Simulation summary

* trigonal Sn$_2$HfS$_3$Se$_3$ in P3m1, no. 156: PET-OMat-S+D3(BJ) (machine-learned potential) unit cell volume 214.3 Å³, number of atoms in the cell 9
* hexagonal CoCu in P$\bar{6}$m2, no. 187: EAM (force field) unit cell volume 22.97 Å³, number of atoms in the cell 2
* Sr2ZrTiO6 in Amm2: PBE unit cell volume (20 atoms) 272.0 Å³, volume per atom 13.60 Å³
* zinc-blende cadmium(II) sulfide: PET-OMAD-S+D3(BJ) (machine-learned potential) unit cell volume (Z = 4) 192.3 Å³
* Ta2NbVS10 in Pm: rVV10 unit cell volume (14 atoms) 383.9 Å³
* Fe3Mn in Pm-3m: LAK (remark: doubtful) unit cell volume (Z = 1) 41.89 Å³
* LuTiTaO6 in P21/c: HSE06 unit cell volume (Z = 4) 414.4 Å³
* rhombohedral niobium ditelluride in R3m, no. 160: r²SCAN+rVV10 unit cell volume (hexagonal axes) 248.4 Å³, number of atoms in the cell 9